Simulation summary

monoclinic K4P2S6 (space group P21/c) by DFT-HSE06 → calculated E_g 4.1 eV
rhombohedral AlCoO2 (space group R-3m) by DFT-r2SCAN (remark: the magnetic order is undecided) → maximum atomic magnetic moment μ_max 1.91 μ_B, magnetisation μ_0M 0.59 T, magnitude of the spin polarization at the Fermi level 100 %
rhombohedral GaPd3Ca2 (space group R-3m) by DFT-HSE06 → lowest Γ-point phonon frequency excluding acoustic modes (imaginary reported as negative) 80.75 cm^-1
orthorhombic Cd2HgTe2Se (space group Cmc21) by r²SCAN+rVV10 and r²SCAN → frequency of the strongest IR mode 137 cm^-1, intensity of the strongest IR band 229 km/mol, total IR intensity 872 km/mol, wavenumber of the highest-lying longitudinal polar phonon 195 cm^-1
4H-silicon carbide, beryllium–fluorine complex (Be_Si–F_C) by DFT-r2SCAN → binding energy of the complex for (Be_Si-F_C)^{+} formed from Be_Si^{2-} + F_C^{3+} (positive means attraction) 4.38 eV, binding energy of the complex for (Be_Si-F_C)^{-} formed from Be_Si^{2-} + F_C^{+} (positive means attraction) 2.66 eV
zincblende indium phosphide, aluminum interstitial migration, 3+ charge state by RPA+ on r²SCAN's orbitals → migration barrier in all three dimensions 1.59 eV
triclinic AlFeMg2KSi3O12 (space group P1) by r²SCAN+U → V_zz(K) 0.62 ×10²¹ V/m², asymmetry parameter η of the K EFG tensor 0.11, magnitude of the K quadrupole coupling constant 0.900 MHz, highest zero-field quadrupole resonance frequency of the K nuclei 0.451 MHz, V_zz(Fe) -11.5 ×10²¹ V/m², asymmetry parameter η of the Fe EFG tensor 0.13
rhombohedral Ti2HgZnO6 (space group R3), +2.4% uniaxial strain along [0001], other dimensions held by r²SCAN+D3(BJ) → calculated E_g 2.7 eV